Simulation summary

DFT-HSE06 gives a vacancy on the Sr sublattice in strontianite (strontium carbonate) (remark: further charges may be stable) an acceptor ionization energy (-/0) of 1.16 eV, an E_CBM - E(-/0) of 5.28 eV, an E(2-/-) - E_VBM of 1.23 eV and an E_CBM - E(2-/-) of 5.21 eV.

r2SCAN with HSE06 band edges predicts that Te on the Ba site in Ba2P2TeO9 (space group P-1) (Wyckoff 2i, at 0.37 0.81 0.42 in direct coordinates) has an E(2-/-) - E_VBM of 4.25 eV and an E_CBM - E(2-/-) of 0.91 eV.

r2SCAN+rVV10 with HSE06 band edges predicts that a Co-for-Cu substitution in CuYBaSe3 (space group Cmcm) (remark: further charges may be stable) has an E(0/+) - E_VBM of 0.90 eV and a donor ionization energy (0/+) of 0.87 eV.

DD-RSH-CAM predicts that a Li-for-Zn substitution in Zn4SeS3 (space group P-43m) (remark: further charges may be stable) has an E(-/+) - E_VBM of 0.55 eV and an E_CBM - E(-/+) of 3.16 eV.

DFT-HSE06 gives a Ce-for-Li substitution in monoclinic lithium boron nitride (Wyck. 4e, frac. coords [0.25, 0.52, 0.5]) an E(+/2+) - E_VBM of 3.34 eV, an E_CBM - E(+/2+) of 1.36 eV, an E(0/+) - E_VBM of 3.36 eV, a donor ionization energy (0/+) of 1.34 eV, an E(2-/0) - E_VBM of 3.95 eV and an E_CBM - E(2-/0) of 0.75 eV.

DFT-HSE06 predicts that interstitial P in chalcopyrite CdSnP2 (space group I-42d) has an E(0/+) - E_VBM of 1.01 eV and a donor ionization energy (0/+) of 0.20 eV.

PBE0 predicts that the F-F pair (F_O–F_i) in monoclinic zirconia (remark: F_O–F_i(+2) can rearrange into a lower defect; F_O–F_i can rearrange into a lower defect) has an E(+/2+) - E_VBM of 0.80 eV.

DD-RSH-CAM predicts that a vacancy on the S sublattice in HgCu2SiSe2S2 (space group Fmm2) has an E(0/2+) - E_VBM of 0.59 eV, an E_CBM - E(0/2+) of 1.12 eV, an acceptor ionization energy (-/0) of 1.51 eV and an E_CBM - E(-/0) of 0.20 eV.